Computed values

According to HSE06, Al on Si's site next to a vacancy of Si in 4H-SiC (P63mc) (remark: Al_Si–v_Si can rearrange into a lower defect; v_Si can rearrange into a lower defect) has a binding energy Eb (isolated defects minus complex) for Al_Si[−1] + V_Si[−1] ⇌ (Al_Si–V_Si)[−2] of -0.54 eV and a binding energy Eb (isolated defects minus complex) for Al_Si[−1] + V_Si[−2] ⇌ (Al_Si–V_Si)[−3] of -0.82 eV.
According to r2SCAN, Ca on Hf's site next to S on O's site in monoclinic HfO2 (P21/c) has a binding energy Eb (isolated defects minus complex) for Ca_Hf[−2] + S_O[+4] ⇌ (Ca_Hf–S_O)[+2] of 2.64 eV, a binding energy Eb (isolated defects minus complex) for Ca_Hf[−2] + S_O[+2] ⇌ (Ca_Hf–S_O)[0] of 1.67 eV and a binding energy Eb (isolated defects minus complex) for Ca_Hf[−2] + S_O[0] ⇌ (Ca_Hf–S_O)[−2] of 0.35 eV.
According to r2SCAN, Mg on Al's site next to interstitial H in theta-Al2O3 (C2/m) has a binding energy Eb (isolated defects minus complex) for Mg_Al[−1] + Hᵢ[+1] ⇌ (Mg_Al–Hᵢ)[0] of 0.85 eV and a binding energy Eb (isolated defects minus complex) for Mg_Al[−1] + Hᵢ[−1] ⇌ (Mg_Al–Hᵢ)[−2] of -0.41 eV.
At the PBE0 level, F on O's site next to In on Zn's site in wurtzite ZnO (P63mc) shows a binding energy Eb (isolated defects minus complex) for F_O[+1] + In_Zn[+1] ⇌ (F_O–In_Zn)[+2] of -0.77 eV.
At the r2SCAN level, a defect pair of an arsenic-for-nitrogen substitution and a scandium-for-gallium substitution in alpha-gallium nitride shows a binding energy Eb (isolated defects minus complex) for As_N[+1] + Sc_Ga[0] ⇌ (As_N–Sc_Ga)[+1] of -0.08 eV and a binding energy Eb (isolated defects minus complex) for As_N[0] + Sc_Ga[0] ⇌ (As_N–Sc_Ga)[0] of -0.14 eV.
At the PBE0 level, a defect pair of a phosphorus-for-silicon substitution and an oxygen interstitial in beta-silicon nitride (P6₃/m) (remark: the host may rearrange around P_Si–O_i(-3); the host may rearrange around O_i(-2)) shows a binding energy Eb (isolated defects minus complex) for P_Si[−1] + Oᵢ[−2] ⇌ (P_Si–Oᵢ)[−3] of 0.15 eV.
At the r2SCAN level, Al on La's site next to interstitial H in hexagonal La2O3 (P-3m1) shows a binding energy Eb (isolated defects minus complex) for Al_La[0] + Hᵢ[+1] ⇌ (Al_La–Hᵢ)[+1] of 0.87 eV and a binding energy Eb (isolated defects minus complex) for Al_La[0] + Hᵢ[−1] ⇌ (Al_La–Hᵢ)[−1] of 0.32 eV.
According to HSE06, C on O's site next to Ca on Zr's site in monoclinic ZrO2 (P21/c) (remark: the host may rearrange around C_O–Ca_Zr(+1)) has a binding energy Eb (isolated defects minus complex) for C_O[+3] + Ca_Zr[−2] ⇌ (C_O–Ca_Zr)[+1] of 1.84 eV.